First-principles data

* C8H20Ga2O2 in P-1, No. 2: r2SCAN+rVV10 shifted to the HSE06 gap threshold energy for direct absorption of 1 per micrometer 6.03 eV, calculated absorption onset relative to the band gap 0.14 eV, threshold energy for direct absorption of 10 per micrometer 6.63 eV, 589 nm absorption coefficient due to k-conserving transitions 0.00 per μm, ideal solar cell efficiency η (thickness L = 0.5 μm, direct absorption) 0.0 %
* BaPbHgO2I2 in Cm: r2SCAN shifted to the HSE06 gap+SOC threshold energy for direct absorption of 1 per micrometer 3.09 eV, calculated absorption onset relative to the band gap 0.26 eV, threshold energy for direct absorption of 10 per micrometer 3.41 eV, 589 nm absorption coefficient due to k-conserving transitions 0.00 per μm, ideal solar cell efficiency η (thickness L = 0.5 μm, direct absorption) 3.2 %
* RbCdScS3 in P21/m, No. 11: r2SCAN+rVV10 shifted to the HSE06 gap threshold energy for direct absorption of 1 per micrometer 3.49 eV, calculated absorption onset relative to the band gap 0.29 eV, threshold energy for direct absorption of 10 per micrometer 3.71 eV, 589 nm absorption coefficient due to k-conserving transitions 0.00 per μm, ideal solar cell efficiency η (thickness L = 0.5 μm, direct absorption) 1.4 %
* P2TeO6F2 in P-3, No. 147: r2SCAN+rVV10 shifted to the HSE06 gap threshold energy for direct absorption of 1 per micrometer 5.08 eV, calculated absorption onset relative to the band gap 0.02 eV, threshold energy for direct absorption of 10 per micrometer 5.28 eV, 589 nm absorption coefficient due to k-conserving transitions 0.00 per μm, ideal solar cell efficiency η (thickness L = 0.5 μm, direct absorption) 0.0 %
* SrYInCl6 in P-31c, No. 163: r2SCAN+rVV10 shifted to the HSE06 gap threshold energy for direct absorption of 1 per micrometer 4.62 eV, calculated absorption onset relative to the band gap 0.20 eV, threshold energy for direct absorption of 10 per micrometer 4.77 eV, 589 nm absorption coefficient due to k-conserving transitions 0.00 per μm, ideal solar cell efficiency η (thickness L = 0.5 μm, direct absorption) 0.0 %
* K3CdNi2F9 in P-3m1: r2SCAN+U shifted to the HSE06 gap threshold energy for direct absorption of 1 per micrometer 6.17 eV, calculated absorption onset relative to the band gap 0.25 eV, threshold energy for direct absorption of 10 per micrometer 6.54 eV, 589 nm absorption coefficient due to k-conserving transitions 0.00 per μm, ideal solar cell efficiency η (thickness L = 0.5 μm, direct absorption) 0.0 %
* C16H22O2 in P-1, No. 2: r2SCAN+rVV10 shifted to the HSE06 gap threshold energy for direct absorption of 1 per micrometer 5.16 eV, calculated absorption onset relative to the band gap 0.00 eV, threshold energy for direct absorption of 10 per micrometer 5.30 eV, 589 nm absorption coefficient due to k-conserving transitions 0.00 per μm, ideal solar cell efficiency η (thickness L = 0.5 μm, direct absorption) 0.0 %
* CsBaCr3F12 in C2/c, No. 15: r2SCAN+U shifted to the HSE06 gap threshold energy for direct absorption of 1 per micrometer 5.59 eV, calculated absorption onset relative to the band gap 0.59 eV, threshold energy for direct absorption of 10 per micrometer 8.12 eV, 589 nm absorption coefficient due to k-conserving transitions 0.00 per μm, ideal solar cell efficiency η (thickness L = 0.5 μm, direct absorption) 0.0 %
* Li2VO2(PO4) in Pna21, No. 33: r2SCAN shifted to the HSE06 gap threshold energy for direct absorption of 1 per micrometer 4.97 eV, calculated absorption onset relative to the band gap 0.10 eV, threshold energy for direct absorption of 10 per micrometer 5.19 eV, 589 nm absorption coefficient due to k-conserving transitions 0.00 per μm, ideal solar cell efficiency η (thickness L = 0.5 μm, direct absorption) 0.0 %
* MnScWO6 in P42nm: r2SCAN+U shifted to the HSE06 gap threshold energy for direct absorption of 1 per micrometer 2.82 eV, calculated absorption onset relative to the band gap 0.03 eV, threshold energy for direct absorption of 10 per micrometer 2.92 eV, 589 nm absorption coefficient due to k-conserving transitions 0.00 per μm, ideal solar cell efficiency η (thickness L = 0.5 μm, direct absorption) 4.2 %
* C12H18Co3N4O18 in P-1: r2SCAN+U+rVV10 shifted to the HSE06 gap threshold energy for direct absorption of 1 per micrometer 3.09 eV, calculated absorption onset relative to the band gap 0.06 eV, threshold energy for direct absorption of 10 per micrometer 3.29 eV, 589 nm absorption coefficient due to k-conserving transitions 0.00 per μm, ideal solar cell efficiency η (thickness L = 0.5 μm, direct absorption) 3.5 %
* Cd2(CN2)F2 in C2/m, No. 12: r2SCAN shifted to the HSE06 gap threshold energy for direct absorption of 1 per micrometer 4.61 eV, calculated absorption onset relative to the band gap 1.14 eV, threshold energy for direct absorption of 10 per micrometer 5.27 eV, 589 nm absorption coefficient due to k-conserving transitions 0.00 per μm, ideal solar cell efficiency η (thickness L = 0.5 μm, direct absorption) 0.0 %
* RbNaNpBr6 in P-31c, No. 163: r2SCAN+rVV10 shifted to the HSE06 gap threshold energy for direct absorption of 1 per micrometer 3.24 eV, calculated absorption onset relative to the band gap 0.10 eV, threshold energy for direct absorption of 10 per micrometer 3.87 eV, 589 nm absorption coefficient due to k-conserving transitions 0.00 per μm, ideal solar cell efficiency η (thickness L = 0.5 μm, direct absorption) 1.1 %
* ZnCN2 in I-42d, No. 122: r2SCAN shifted to the HSE06 gap threshold energy for direct absorption of 1 per micrometer 5.67 eV, calculated absorption onset relative to the band gap 0.77 eV, threshold energy for direct absorption of 10 per micrometer 6.28 eV, 589 nm absorption coefficient due to k-conserving transitions 0.00 per μm, ideal solar cell efficiency η (thickness L = 0.5 μm, direct absorption) 0.0 %
* C12H9ClN2O4S in Cc, No. 9: r2SCAN+rVV10 shifted to the HSE06 gap threshold energy for direct absorption of 1 per micrometer 3.10 eV, calculated absorption onset relative to the band gap 0.04 eV, threshold energy for direct absorption of 10 per micrometer 4.05 eV, 589 nm absorption coefficient due to k-conserving transitions 0.00 per μm, ideal solar cell efficiency η (thickness L = 0.5 μm, direct absorption) 3.0 %
* Sm(IO3)3·2H2O in P-1, No. 2: r2SCAN+rVV10 shifted to the HSE06 gap (remark: 4f levels left out) threshold energy for direct absorption of 1 per micrometer 5.22 eV, calculated absorption onset relative to the band gap 0.10 eV, threshold energy for direct absorption of 10 per micrometer 5.46 eV, 589 nm absorption coefficient due to k-conserving transitions 0.00 per μm, ideal solar cell efficiency η (thickness L = 0.5 μm, direct absorption) 0.0 %